compound & symmetry & functional & result & expt. \\
\hline
monoclinic C₆H₁₆I₂N₂Pd & C2/c & HSE06 & computed least direct gap 2.68 eV; computed band gap with spin-orbit coupling 2.58 eV; computed least direct gap with spin-orbit coupling 2.58 eV & - \\
tetragonal ThSiO₄ & I4₁/a & HSE06 & computed least direct gap 6.84 eV & - \\
RuI3Br & P21/m & HSE06 & computed least direct gap 0.93 eV & - \\
Si2TeSe2 & Cc & HSE06 & computed least direct gap 2.16 eV & - \\
orthorhombic Ca₃Ni₂O₇ & Cmc2₁ & HSE06 & computed least direct gap 0.40 eV & - \\
RbLaTiS4 & P21/m & HSE06 & computed least direct gap 3.19 eV; computed band gap with spin-orbit coupling 3.13 eV & - \\
hexagonal MgSe & P6₃/mmc & HSE06 & computed least direct gap 2.93 eV; computed band gap with spin-orbit coupling 2.90 eV & MgSe (zinc blende, F-43m): band gap 4.05 eV (300 K); MgSe (zincblende, F-43m): band gap 4.0 eV \\
Na5Hf2F13 & C2/m & HSE06 & computed least direct gap 9.04 eV; computed band gap with spin-orbit coupling 9.02 eV; computed least direct gap with spin-orbit coupling 9.04 eV & - \\
orthorhombic Pb₃(B₃O₇)(NO₃) & Pnma & r2SCAN0 & computed least direct gap 5.57 eV & - \\
orthorhombic Cs₃NaTe₄ & Immm & HSE06 & computed least direct gap 1.47 eV; computed band gap with spin-orbit coupling 0.83 eV & - \\
orthorhombic Fe₂AlIrO₆ & Pnnm & HSE06 & computed least direct gap 1.81 eV & - \\
orthorhombic Rb₂Ni₂CoS₄ & Fmmm & HSE06 & computed least direct gap 2.36 eV & - \\
monoclinic Li₂PuSbSe₄ & P2/m & HSE06 & computed least direct gap 1.39 eV & - \\
tetragonal Sr₂TeS & P4/mmm & r2SCAN+rVV10 & computed least direct gap 2.29 eV; computed band gap with spin-orbit coupling 2.08 eV & - \\
orthorhombic SrAg₂SiS₄ & I222 & HSE06 & computed least direct gap 2.09 eV & - \\
triclinic C₅H₁₃KN₂O₉P₂ & P1̄ & HSE06 & computed least direct gap 5.47 eV; computed band gap with spin-orbit coupling 5.47 eV & - \\